DFT results

r²SCAN predicts that the copper niobium oxide CuNb3O8 in P21/c, no. 14 has an energy above hull of 18 meV/atom, a cohesive energy of 6.40 eV/atom and a density of 5.63 g/cm³.

r²SCAN predicts that Ti5RuIr4 intermetallic in P4/mmm, no. 123 has a nearest neighbours (Ti–Ir) of 2.68 Å and a nearest neighbours (Ti–Ru) of 2.68 Å.